At the r2SCAN+U level, FeSb3(PO4)6 (R3) shows a nearest neighbours (P–O) of 1.49 Å, a nearest neighbours (Sb–O) of 1.95 Å and a nearest neighbours (Fe–O) of 1.98 Å.